DFT results

When Cs3HS2O8 (C2/m) is calculated with r2SCAN meta-GGA, the E_form is -1.86 eV atom⁻¹.
We ran r2SCAN meta-GGA on cubic Hf3N4 (I-43d) and found that its m_h* (Fröhlich model) is 0.80 mₑ and its electron effective mass in the Fröhlich model is 0.40 mₑ.
When La2NiSn2 (C2/m) is calculated with r2SCAN meta-GGA, the product of resistivity and electron mean free path along the least favourable axis is 61.3 ×10⁻¹⁶ Ω m².
We ran r2SCAN meta-GGA on Ba2Pd4Ga3Si (P-4m2) and found that its optical dielectric constant (real part, 633 nm) is -11 and its imaginary part of the dielectric constant at a wavelength of 633 nm is 12.
When La2YTe4 (Imma) is calculated with r2SCAN+rVV10, the absorption cross section per unit volume of a small sphere in water from 400 to 700 nm is 8.3 μm²/μm³ and the absorption cross section per unit volume of a small sphere in water from 700 to 1350 nm is 7.0 μm²/μm³.
When the (151) surface of FeSiB (Cmcm) (slab: large) is calculated with RPBE, the E_ad of H using RPBE is -0.05 eV.
When C14H14N2O (P-1) is calculated with r2SCAN+rVV10, the E_form is -0.09 eV atom⁻¹.
We ran HISS on LiYSTe (P3m1) and found that its B_0 is 43 GPa.
When SrPt5As2 (Immm) is calculated with r2SCAN meta-GGA, the optical dielectric constant (real part, 633 nm) is 0.73 and the imaginary part of the dielectric constant at a wavelength of 633 nm is 16.
We ran r2SCAN+rVV10 on CsLi2I2Cl (Cmcm) and found that its energy above the convex hull is 28 meV/atom, its cohesive energy E_c is 3.11 eV atom⁻¹, its theoretical density is 3.58 g/cc and its formation energy E_f calculated with spin–orbit coupling (SOC) is -1.727 eV atom⁻¹.
When LaIrSn (P-62m) is calculated with r2SCAN meta-GGA, the shortest Ir–Sn bond length is 2.81 Å and the shortest La–Ir bond length is 3.10 Å.
When Ru2TiSi(111) (Fm-3m) (top layer a half-occupied layer of Ti, then Ru, from the bulk band edges) is calculated with HSE06 hybrid DFT, the E_vac − E_CBM is 2.29 eV.
We ran r2SCAN meta-GGA on Ni12Pd2Ge7 (P-6) and found that its E_form is -0.27 eV atom⁻¹.
When NiTiTeO6 (P-31c) is calculated with r2SCAN+U, the largest atomic magnetic moment is 1.76 Bohr magnetons, the saturation magnetization is 0.00 T and the min(E_non-FM) − E_FM is -4 meV per magnetic atom.
When B5P2AsSb2 (P1) is calculated with HSE03, the average volume per atom is 14.2 Å³ per atom.
We ran r2SCAN meta-GGA on AgAuSn2 (R3m) and found that its product of resistivity and electron mean free path along the least favourable axis is 12.0 ×10⁻¹⁶ Ω m².
When γ-Ca2SiO4(010) (top layer a half-occupied layer of Ca, then O, from the bulk band edges) is calculated with HSE06 hybrid DFT, the E_vac − E_VBM is 6.33 eV.
We ran r2SCAN meta-GGA on Sr2(CN2)Cl2 (C2/m) (at 300 K) and found that its cubic anharmonic force as a percentage of the harmonic force at classical thermal displacements is 17, its four-phonon percentage of the total scattering rate of heat-carrying phonons is 12 and its 100 × κ_C/(κ_P + κ_C) is 3.
We ran r2SCAN+rVV10 on AsS2(010) (P-1) (top layer S, then S and As) and found that its surface energy per unit area is 0.12 J/m^2.
When Hf2Mn4Zn3C3 (C2/c) is calculated with r2SCAN meta-GGA, the modulus of rigidity (G) is 108 GPa and the modulus of elasticity is 247 GPa.
We ran r2SCAN+rVV10 shifted to the HSE06 gap on Ag2SnTe3 (Cmc2_1) and found that its RI (long-wavelength limit) is 3.39, its optical permittivity ε_opt is 11.5, its index of refraction at 589 nm is 3.11, its optical birefringence (λ → ∞) is 0.122, its 589 nm birefringence is 0.025 and its energy at which direct absorption first reaches 1 per micrometre is 0.67 eV.
When Ta5W4C10(1-14) (P-1) is calculated with r2SCAN meta-GGA, the work function is 4.01 eV.
We ran r2SCAN+D3(BJ) on ordered Ba0.5Sr0.5CdOS (P3m1) and found that its lowest ω_opt(Γ) (< 0 if imaginary) is 51.22 cm-1, its average ε_∞ is 4.527, its long-wavelength refractive index n_∞ averaged over polarisation directions is 2.128 and its birefringence (n_e − n_o) is -0.143.
We ran r2SCAN+rVV10 on FrAuBr4 (P2_1/c) and found that its electric field gradient V_zz at Fr is -8.55 ×10²¹ V/m² and its asymmetry parameter of the electric field gradient at Fr is 0.58.
When a native Sm interstitial (Sm_{i}) in Na3SmBr6 (R-3) (at the chemical potential limit most favorable to the defect) is calculated with r2SCAN+rVV10 with HSE06 band edges, the formation energy in the +3 charge state with the Fermi level at the valence band maximum is -9.10 eV, the formation energy in the 0 charge state with the Fermi level at the valence band maximum is 1.90 eV and the formation energy in the -1 charge state with the Fermi level at the valence band maximum is 7.16 eV.
In experiments on Al (fcc, Fm-3m), the work function is 4.08 eV. When hexagonal close-packed Al(0001) is calculated with r2SCAN meta-GGA, the work function is 4.05 eV.
We ran r2SCAN+rVV10 on CaSc4Sb5 (Immm) and found that its optical dielectric constant (real part, 633 nm) is 7.1 and its imaginary part of the dielectric constant at a wavelength of 633 nm is 12.
We ran r2SCAN meta-GGA on La2Al2Ge2C (C2/m) and found that its average volume per atom is 20.8 Å³ per atom.
We ran r2SCAN+U on YCo3O6 (C2/m) (at 300 K) and found that its v_median of heat carriers along the axis of smallest κ is 2.8 km s⁻¹ and its κ-weighted median phonon lifetime for transport along the least conductive direction is 20 ps.
When MgHf2Ir2 (P4/mbm) is calculated with r2SCAN meta-GGA, the CIE L* is 72, the CIE 1976 a* coordinate is 1, the CIE b* is -3 and the C* value in CIELAB color space is 3.
When BaZnGa (P-6m2) is calculated with DFT (PBEsol), the lowest ω_opt(Γ) (< 0 if imaginary) is 77.03 cm-1 and the mean free path l_e of conduction electrons at 300 K is 2.958 nm.
We ran r2SCAN+rVV10 shifted to the HSE06 gap on HgSnBrCl (Pm) and found that its calculated absorption onset energy minus bandgap is 0.41 eV, its energy at which direct absorption first reaches 10 per micrometre is 2.42 eV, its direct contribution to the absorption coefficient at 589 nm is 2.1 per μm and its limiting efficiency of a 0.5-micrometre-thick solar cell based on the direct absorption spectrum is 16.4 %.